DFT results

* simple cubic barium bismuthate: GGA-PBEsol net magnetic moment 0.00 μB/atom
* La3CoIn3Si2 (space group P-62m): r²SCAN net magnetic moment 0.00 μB/atom
* CsYZn2Te4 (space group P-3m1): HSE06+D3 net magnetic moment 0.00 μB/atom
* PbBi (space group Cmcm): r2SCAN+rVV10 net magnetic moment 0.00 μB/atom
* Ba3Mg2Ga2 (space group Pbcm): r²SCAN net magnetic moment 0.00 μB/atom
* Rh2CoPtAl4 (space group R-3m), +2% (0001) biaxial strain, out-of-plane dimension fixed: r²SCAN net magnetic moment 0.21 μB/atom
* TmGaO3 (space group P63cm): HSE (remark: 4f moments left out) net magnetic moment 0.00 μB/atom
* Nb3CoAl2C (space group Fd-3m): r²SCAN net magnetic moment 0.03 μB/atom
* Li18Zr9AsN17 (space group P3m1): r²SCAN net magnetic moment 0.00 μB/atom
* HfTe3 (hafnium tritelluride) (space group Cmcm): r2SCAN+rVV10 net magnetic moment 0.00 μB/atom
* LaNiO3 (space group R-3c): r²SCAN net magnetic moment 0.20 μB/atom
* CaMn2Bi2 (space group I4/mmm), at 0.5 GPa: r²SCAN net magnetic moment 0.00 μB/atom